DFT results

crystal & space group & functional & remark & result \\
\hline
NiPtFe$_{2}$ & Pmmm, No. 47 & LDA & - & total magnetic moment per formula unit 6.16 μB \\
Ca2PdZrO6 & R-3 & r2SCAN & - & net magnetic moment 0.00 μB per formula unit \\
Mn$_{4}$Se$_{3}$O$_{12}$Te & Pm, No. 6 & r2SCAN+U & - & total magnetic moment 0.00 μB per formula unit \\
TiSe$_{3}$ & Cmcm, No. 63 & r2SCAN+rVV10 & - & net moment 0.00 μB/formula unit \\
Ni2MnGa & I4/mmm & PBEsol+SOC & - & net moment 4.01 μB/formula unit \\
Nb$_{2}$CoLaO$_{7}$Br & P4/mmm, No. 123 & TASK & another spin order may be lower & magnetic moment 2.98 μB/formula unit \\
C14 Mg$_{2}$Sr & - & r2SCAN & - & magnetic moment per formula unit 0.00 μB \\
Ba$_{4}$Zr$_{3}$O$_{12}$Te & R3m, No. 160 & r2SCANh & - & total spin moment per formula unit 0.00 μB \\
BF$_{3}$·HF & P-1, No. 2 & r2SCAN+rVV10 & - & magnetic moment 0.00 μB per formula unit \\
Mg$_{14}$CuCaO$_{16}$ & Pmmm, No. 47 & r2SCAN+U & - & magnetic moment 0.00 μB/formula unit \\
LiBe$_{3}$AlC$_{2}$H$_{2}$ & P6$_{3}$mc, No. 186 & r2SCAN & - & total magnetic moment 0.00 μB/formula unit \\
Ru$_{2}$CaSrO$_{6}$ & P4/mmm, No. 123 & vdW-DF-cx & another spin order may be lower & total spin moment 2.71 μB/formula unit \\
Mn$_{2}$Ca$_{2}$Ge$_{2}$C & C2/m, No. 12 & r2SCAN & doubtful: the run may have ended in a false, metastable or unconverged electronic or spin state; another spin order may be lower & magnetic moment per formula unit 4.41 μB \\
GaNiFeV & I-4m2, No. 119 & r2SCAN & - & net magnetic moment 0.00 μB per formula unit \\
In$_{3}$Sr$_{5}$ & P6$_{3}$/mcm, No. 193 & r2SCAN & - & net magnetic moment 0.00 μB/formula unit \\
MnScGe & P4/nmm, No. 129 & PBEsol & other calculations of this phase find no net moment & net moment 2.14 μB/formula unit \\
Ti$_{15}$S$_{28}$ & P-3, No. 147 & r2SCAN+rVV10 & - & magnetic moment 0.00 μB per formula unit \\
FeAgKCl$_{5}$ & C2/c, No. 15 & r2SCAN+U+rVV10 & - & net magnetic moment per formula unit 0.00 μB \\
Ga$_{2}$S$_{3}$ & R3m, No. 160 & r2SCAN & - & net moment per formula unit 0.00 μB \\
LaMnSiN & P4/nmm & r2SCAN & - & net moment per formula unit 0.00 μB \\
SnGeS3 & Ima2 & r2SCAN+rVV10 & - & magnetic moment 0.00 μB per formula unit \\
NpCaLi$_{2}$S$_{4}$ & I-4m2, No. 119 & r2SCAN & - & net magnetic moment 0.00 μB per formula unit \\
MgBi$_{2}$Te$_{4}$ & R-3m, No. 166 & vdW-DF-cx & - & magnetic moment 0.00 μB per formula unit \\
PtFeSr$_{2}$O$_{6}$ & R-3, No. 148 & r2SCAN & - & net magnetic moment per formula unit 0.00 μB \\